Simulation summary

Within r²SCAN, ZnAuScCa [P4mm, no. 99] is found to have a states at the Fermi level per eV per atom of its element (Ca 3d) of 0.49, a states at the Fermi level per eV per atom of its element (Sc 3d) of 0.84, a states at the Fermi level per eV per atom of its element (Au 5d) of 0.060 and a states at the Fermi level per eV per atom of its element (Zn 3d) of 0.010.